{"formula": "EuIBr", "sg": "Pnma", "case": "151Eu Mössbauer spectrum", "xc": "r²SCAN+rVV10", "isomer shift against EuF3 (Eu) [mm/s]": -14.6, "quadrupole coupling (Eu) [mm/s]": 5.24, "field gradient Vzz (Eu) [×10²¹ V/m²]": 4.17, "field gradient's asymmetry (Eu)": 0.91}
{"formula": "Li2EuGeO2S2", "sg": "C2", "case": "151Eu Mössbauer spectrum", "xc": "DFT-r2SCAN", "isomer shift against EuF3 (Eu) [mm/s]": -12.5, "quadrupole coupling (Eu) [mm/s]": -14.79, "field gradient Vzz (Eu) [×10²¹ V/m²]": -11.8, "field gradient's asymmetry (Eu)": 0.12}